First-principles data

When TaSiC2 [P3m1] (+1.6% biaxial strain in the (0001) plane) is calculated with r²SCAN, the cell volume per atom is 12.5 A^3/atom.
We ran r²SCAN on TlPO3 [P2_1/c] and found that its cell volume per atom is 16.4 A^3/atom.
When Re3Si4Te3 [Im-3m] is calculated with r²SCAN+rVV10, the cell volume per atom is 18.1 A^3/atom.
When ordered Hg0.4Zn0.6Se0.8Te0.2 [R3m] (at 6 gigapascals) is calculated with Stillinger-Weber (force field), the cell volume per atom is 24.0 A^3/atom.
When ordered CuMg0.25Cd0.75Bi [P-43m] is calculated with vdW-DF3-opt1, the cell volume per atom is 21.9 A^3/atom.
When K4Ti5(CN2)10 [C2/m] is calculated with r²SCAN, the cell volume per atom is 12.9 A^3/atom.
We ran SevenNet-0 (machine-learned potential) on Pd3Ni2GeSi4 [Amm2] (remark: doubtful: it relaxed to a cell whose proportions differ from the given one's by over 8%) and found that its cell volume per atom is 14.6 A^3/atom.
We ran r²SCAN on Rh2HfSn [Fm-3m] and found that its cell volume per atom is 16.8 A^3/atom.
We ran r²SCAN+rVV10 on ordered K2NaAs0.5P0.5 [P-6m2] and found that its cell volume per atom is 30.7 A^3/atom.
We ran GGA-PBEsol on MgYAu2 [P4/mmm] and found that its cell volume per atom is 19.9 A^3/atom.
We ran r²SCAN+rVV10 on CuGaCr4Te8 [F-43m] and found that its cell volume per atom is 25.7 A^3/atom.
When Sr2PtCuP2 [P-6m2] is calculated with r²SCAN, the cell volume per atom is 21.4 A^3/atom.
We ran r²SCAN on Y5Ir2Sb [I4/mcm] and found that its cell volume per atom is 25.4 A^3/atom.
We ran r²SCAN+SOC on Mo4Cu3Pt [Cmm2] and found that its cell volume per atom is 14.0 A^3/atom.
We ran PET-OMat-S (machine-learned potential) on Ti2Ag3 [Cmcm] and found that its cell volume per atom is 17.3 A^3/atom.
When NaPbErCl6 [P-31c] is calculated with r²SCAN+rVV10, the cell volume per atom is 27.8 A^3/atom.